{"formula": "Fe3 Na3 O16 P4", "sg": "C2/c", "xc": "r2SCAN+U", "ΔHf [eV atom⁻¹]": -2.33}
{"formula": "Co1 Li2 O4 Tl1", "sg": "I-42m", "xc": "r2SCAN+U", "ΔHf [eV atom⁻¹]": -1.42}
{"formula": "K2 N2 Ti1", "sg": "P-3m1", "xc": "hybrid DFT (HSE06)", "ΔHf [eV atom⁻¹]": -0.35}
{"formula": "Hf2 Pt2 Sc1", "sg": "P4/mbm", "xc": "DFT (r2SCAN)", "ΔHf [eV atom⁻¹]": -0.98}
{"formula": "Ca1 Mn4 Sn6", "sg": "I-42m", "xc": "DFT (r2SCAN)", "ΔHf [eV atom⁻¹]": -0.08}
{"formula": "TlCu2Br3", "sg": "Cmcm", "xc": "r2SCAN+rVV10", "ΔHf [eV atom⁻¹]": -0.53}
{"formula": "Co1 Cu1 Ga1 Nb1", "sg": "F-43m", "xc": "DFT (r2SCAN)", "ΔHf [eV atom⁻¹]": -0.16}
{"formula": "Ca1 La1 Ni2", "sg": "R3m", "xc": "r2SCAN+rVV10", "ΔHf [eV atom⁻¹]": -0.15}
{"formula": "Mn3 O5", "sg": "P-1", "xc": "DFT (r2SCAN)", "ΔHf [eV atom⁻¹]": -2.03}
{"formula": "C1 Ga1 Mo2", "sg": "R3m", "xc": "DFT-PBEsol", "ΔHf [eV atom⁻¹]": -0.19}
{"formula": "InSe", "sg": "P42/m", "xc": "r2SCAN+rVV10", "ΔHf [eV atom⁻¹]": -0.60, "measured": "InSe (phase not stated): formation enthalpy -28 kcal/mol (298 K)"}
{"formula": "orthorhombic LaGaO3", "sg": "Pnma", "xc": "B3LYP", "ΔHf [eV atom⁻¹]": -2.88}
{"formula": "Bi2 Lu3 O6 Sb1", "sg": "C2/m", "xc": "r2SCAN+D3(BJ)-ATM", "ΔHf [eV atom⁻¹]": -2.58}
{"formula": "Fe1 Mo1 N2", "sg": "P6_3/mmc", "xc": "DFT (r2SCAN)", "ΔHf [eV atom⁻¹]": -0.40}
{"formula": "Mg1 Te5 Zn4", "sg": "P3m1", "xc": "r2SCAN+rVV10", "ΔHf [eV atom⁻¹]": -0.62}
{"formula": "Rb2 S1 Se2 Si1", "sg": "C2/m", "xc": "r2SCAN+rVV10", "ΔHf [eV atom⁻¹]": -1.21}
{"formula": "Tb4RhCd", "sg": "F-43m", "xc": "DFT (r2SCAN)", "ΔHf [eV atom⁻¹]": -0.54}
{"formula": "Au2HgSiSSe3", "sg": "Cm", "xc": "MACE-MPA-0 (machine-learned potential)", "ΔHf [eV atom⁻¹]": -0.19}
{"formula": "C4H2CdN2O2", "sg": "C2/c", "xc": "r2SCAN+rVV10", "ΔHf [eV atom⁻¹]": -0.33}
{"formula": "9R Cu", "xc": "DFT (r2SCAN)", "ΔHf [eV atom⁻¹]": 0.01}
{"formula": "B8 Dy1 Ni2 Pa1", "sg": "Pmc2_1", "xc": "DFT (r2SCAN)", "ΔHf [eV atom⁻¹]": -0.56}
{"formula": "La2Ag2SbP", "sg": "P-6m2", "xc": "PET-OMat-S (machine-learned potential)", "ΔHf [eV atom⁻¹]": -0.75}
{"formula": "CuBSeS", "sg": "Cc", "xc": "DFT (r2SCAN)", "ΔHf [eV atom⁻¹]": -0.31}
{"formula": "Rb3RhO3", "sg": "Cmcm", "xc": "DFT (r2SCAN)", "ΔHf [eV atom⁻¹]": -1.22}
{"formula": "Ga1 Sb3 Sn1 Zn1", "sg": "Imm2", "xc": "DFT-PBEsol", "ΔHf [eV atom⁻¹]": -0.02}
{"formula": "Au2 Sn1 U1", "sg": "I4/mmm", "xc": "DFT (r2SCAN)", "ΔHf [eV atom⁻¹]": -0.44}
{"formula": "BaHOCl", "sg": "P63mc", "xc": "PBEsol+D3(BJ)", "ΔHf [eV atom⁻¹]": -2.37, "measured": "BaCl2Ba(OH)2 (phase not stated): formation enthalpy -1824.4 kJ/mol, or -2.3636 eV/atom (298 K)"}
{"formula": "Mn4 Nb1 Ti3", "sg": "C2/m", "xc": "hybrid DFT (HSE06)", "remark": "doubtful: it includes the strain energy of another functional's geometry", "ΔHf [eV atom⁻¹]": 0.56}
{"formula": "SmMgIn", "sg": "P-62m", "xc": "DFT (r2SCAN)", "ΔHf [eV atom⁻¹]": -0.54}
{"formula": "Bi2 C2 Th3", "sg": "R-3m", "xc": "r2SCAN+D4", "ΔHf [eV atom⁻¹]": -0.38}
{"formula": "O6 Tc1 Ti2", "sg": "P2_1/c", "xc": "DFT (r2SCAN)", "ΔHf [eV atom⁻¹]": -2.77}
{"formula": "In5 Se1", "sg": "P4/mmm", "xc": "DFT (r2SCAN)", "ΔHf [eV atom⁻¹]": -0.10}